With DFT-r2SCAN, we obtain for the (101) surface of Pt5AgSi in P4/mmm (ending in half a plane of Pt over Pt and Pt) an E$_{surf}$ of 1.71 J/m2.

With DFT-r2SCAN, we obtain for SrAu$_{6}$Zn$_{6}$ in Immm an enthalpy of formation of -0.35 eV atom⁻¹.

With r²SCAN with HSE06 band edges, we obtain for Cr on Sn's site in In4Sn3O12 in P1 (site 1a at 0.4 0.69 0.86) a number of singly occupied orbitals in the +2 charge state of 0.00, a number of singly occupied orbitals in the +1 charge state of 1, a number of singly occupied orbitals in the 0 charge state of 2 and a number of singly occupied orbitals in the -1 charge state of 3.

With DFT-r2SCAN, we obtain for InAl$_{2}$P$_{2}$Sb in I$\bar{4}$m2 a harmonic average of the effective mass of holes over crystal directions of 0.243 mₑ.

Calculations on Fe$_{6}$Co$_{2}$NiSi$_{3}$ in Imm2 with DFT-PBEsol yield a bulk elastic modulus of 231 GPa.

With DFT-HSE06, we obtain for CrOF in P2$_{1}$/c a theoretical band-gap energy of 4.03 eV.

With DFT-r2SCAN, we obtain for SrPtAsO$_{6}$ in P312 a spectral width of the indefinite-permittivity range of 0.00 eV and a mean imaginary part of the interband dielectric function from 800 to 2500 nm of 2.4.

Calculations on Sr$_{2}$Ag$_{4}$InAl$_{3}$ in P$\bar{4}$m2 with DFT-r2SCAN yield a spectral width of the indefinite-permittivity range of 0.00 eV and a mean imaginary part of the interband dielectric function from 800 to 2500 nm of 34.

With r²SCAN+rVV10 shifted to the HSE06 gap, we obtain for BaB$_{2}$Se$_{4}$ in Cccm a refractive index n$_{a}$ at 589 nm of 2.51, a refractive index at 589 nm for light polarized along b of 2.35 and a refractive index along the c axis at 589 nm of 2.34.

With r²SCAN+U, we obtain for CaMnO(SeO$_{3}$) in C2 an atomic volume of 14.8 Å³ per atom.

Calculations on NdCuO3 in Pm-3m with SevenNet-0 (machine-learned potential) yield an enthalpy of formation of -1.92 eV atom⁻¹.

With DFT-r2SCAN, we obtain for the (100) Ni$_{3}$Al$_{7}$ surface in Im$\bar{3}$m (terminated by half a layer of Al, with NiAl$_{4}$ beneath) a workfunction of 4.20 eV.

Calculations on lithium peroxide in P$\bar{6}$2m with DFT-r2SCAN yield a second-order elastic constant C$_{11}$ of 181 GPa, a second-order elastic constant C$_{12}$ of 50.0 GPa, a second-order elastic constant C$_{13}$ of 6.0 GPa, a second-order elastic constant C$_{33}$ of 256 GPa and a second-order elastic constant C$_{44}$ of 20.5 GPa.

Calculations on CrRh$_{2}$O$_{6}$ in P$\bar{3}$1m with DFT-r2SCAN yield a degree of spin polarisation at the Fermi energy of 100 %.

With DFT-HSE06, we obtain for C$_{28}$H$_{32}$CdN$_{2}$O$_{4}$P$_{2}$S$_{4}$ in P$\bar{1}$ a theoretical min. direct gap of 2.87 eV and a theoretical band gap in the presence of spin-orbit coupling of 2.84 eV.

Calculations on Hf2ZrN in Pnna with DFT-r2SCAN yield a reflectance at a wavelength of 450 nm of 49 %, a reflectance at a wavelength of 550 nm of 49 %, a reflectance at a wavelength of 633 nm of 51 % and a reflectance at a wavelength of 650 nm of 52 %.